monoclinic C₁₃H₁₈O₂S₅ (C2/c, no. 15) was studied in r2SCAN+rVV10, where its volume equals 11 Å³/atom.